Formula	Space group	Method	Remark	Result
InAl<sub>3</sub>O<sub>6</sub>	#8	MACE-MPA-0 (machine-learned potential)	-	cell volume 214.6 Å³; number of formula units Z 2
Pd<sub>2</sub>Si	#189	r2SCAN+rVV10	-	cell volume 125.7 Å³; number of atoms in the cell 9; volume per atom 13.97 Å³
V<sub>5</sub>Ru<sub>6</sub>Zn	#65	r2SCAN+SOC	-	cell volume (24 atoms) 318.6 Å³
Tm<sub>3</sub>PbB	#221	DFT-PBEsol	-	cell volume (5 atoms) 121.1 Å³; volume per atom 24.22 Å³
Zr<sub>2</sub>CN	#123	DFT-r2SCAN	-	cell volume (4 atoms) 50.22 Å³; volume per atom 12.56 Å³
SnO2	C2/c	DFT (LDA)	doubtful: it relaxed to a cell whose proportions differ from the given one's by over 8%	cell volume (24 atoms) 355.9 Å³; volume per atom 14.83 Å³
Zr<sub>2</sub>Ir<sub>3</sub>CuSi<sub>4</sub>	#115	DFT-PBEsol	-	cell volume (10 atoms) 153.5 Å³
TlCaF<sub>3</sub>	#148	DFT-HSE06	-	cell volume (hexagonal axes, Z = 6) 632.4 Å³; volume per atom 21.08 Å³
MnAu<sub>5</sub>	#189	DFT-r2SCAN	-	cell volume (Z = 1) 103.5 Å³; volume per atom 17.24 Å³
LiLaCuGe<sub>2</sub>	#119	DFT-r2SCAN	-	cell volume (Z = 2) 186.8 Å³
PtNi3Si4	Cmc21	DFT-PBEsol	-	cell volume (Z = 4) 404.6 Å³
Mo4Al3	P6/mmm	r2SCAN+SOC	-	cell volume (Z = 1) 104.0 Å³; volume per atom 14.86 Å³
Na<sub>4</sub>HgAs<sub>2</sub>	#166	DFT-r2SCAN	-	cell volume (hexagonal axes, Z = 3) 589.7 Å³
In<sub>4</sub>Te<sub>7</sub>Se<sub>3</sub>	#6	r2SCAN+rVV10	-	cell volume 447.6 Å³; number of formula units Z 1
InAlO3	R3c	PET-OMat-S (machine-learned potential)	-	cell volume (hexagonal axes) 316.3 Å³; number of atoms in the cell 30; volume per atom 10.54 Å³
Y<sub>4</sub>Ag<sub>4</sub>TeSe<sub>7</sub>	#156	DFT-HSE06	-	cell volume 396.9 Å³; number of atoms in the cell 16